Simulation summary

La2Sb4O8BrCl [I4/mmm, No. 139] by r²SCAN -> average volume per atom 17.0 A^3/atom
Tl2CaMgBr6 [R-3, No. 148] by r2SCAN shifted to the HSE06 gap + spin-orbit coupling -> n⊥c (λ = 589 nm) 2.06, index of refraction along c at a wavelength of 589 nm 2.01
CuC4N2H4Cl2 [C2/m, No. 12], at 1.5 GPa by r2SCAN+D3(BJ) (remark: without LO-TO splitting) -> ω_max(Γ) 3252 1/cm
Na2BaSrBr6 [R3, No. 146] by r2SCAN+rVV10 -> Na–Br nearest-neighbor distance 2.87 Å, Sr–Br nearest-neighbor distance 3.04 Å, Ba–Br nearest-neighbor distance 3.17 Å
In on InAlAs2(110) by r2SCAN with HSE06 band edges (remark: this method failed a lab check: a barrier's change between two contacts on one III–V crystal; this method failed a lab check: a barrier's change between two nitrides or other such compounds on Si or Ge) -> Schottky barrier height for electrons 0.73 eV, Schottky barrier height for holes 0.63 eV
Li4TaNb3O12 [R3], at 300 K by r²SCAN -> median free path ℓ of the phonons that carry heat 21 nm, thermal-conductivity-weighted median phonon group velocity 3.5 km/s, thermal-conductivity-weighted median phonon lifetime 5.1 ps
TlUSe2Cl [P2_1/m, No. 11] by r2SCAN+rVV10 -> electric field gradient Vzz at Tl -3.77 ×10²¹ V/m², ηQ(Tl) 0.65, electric field gradient Vzz at Cl 3.50 ×10²¹ V/m², ηQ(Cl) 0.14, Cl quadrupolar coupling constant CQ (absolute value) 6.91 MHz, Cl NQR frequency ν_NQR (highest line) 3.47 MHz
Hf6C2O [P-31m, No. 162] by r²SCAN -> theoretical band-gap energy 0.00 eV